Simulation summary

1. ScAu4 (I4/m): r²SCAN cell volume 177.0 Å³, number of formula units Z 2
2. B19 IrW: SevenNet-l3i5 (machine-learned potential) unit cell volume 60.87 Å³, number of formula units Z 2
3. B2 AuEr: PBE unit cell volume (Z = 1) 45.42 Å³, volume per atom 22.71 Å³
4. Al4GeLu2SiZn2 (Amm2): optB86b-vdW conventional cell volume (20 atoms) 357.8 Å³
5. TiRhSi (Pnma): PET-OMat-S (machine-learned potential) unit cell volume 174.7 Å³, number of atoms in the cell 12, volume per atom 14.56 Å³
6. MgPtO3 (Cmcm): PET-OMAD-S (machine-learned potential) unit cell volume 201.8 Å³, number of atoms in the cell 20
7. TaS (I41md): PBEsol volume of the conventional unit cell (Z = 4) 120.3 Å³
8. C14H4S12 (P21): r2SCAN+D3(BJ) unit cell volume (60 atoms) 949.2 Å³
9. AcCs3Np2O9 (P-3m1): r2SCAN+U unit cell volume (15 atoms) 269.4 Å³, volume per atom 17.96 Å³
10. Li6NiCl8 (Fm-3m): PBE unit cell volume 1085 Å³, number of atoms in the cell 60
11. AlGa2Sr2 (C2/m): MACE-MPA-0 (machine-learned potential) volume of the conventional unit cell (20 atoms) 544.2 Å³
12. TlBr2I (C2/m): rVV10 unit cell volume 290.4 Å³, number of atoms in the cell 8
13. CoCuNiPt (Pmmm): LDA conventional cell volume (Z = 1) 46.25 Å³
14. O9TmV3 (C2/c): r2SCAN+U cell volume (Z = 4) 923.5 Å³
15. GeMgN2 (P3m1): PBE volume of the unit cell 49.29 Å³, number of formula units Z 1, volume per atom 12.32 Å³
16. Al4C4Gd (P-3m1): r²SCAN cell volume V 113.0 Å³, number of formula units Z 1, volume per atom 12.55 Å³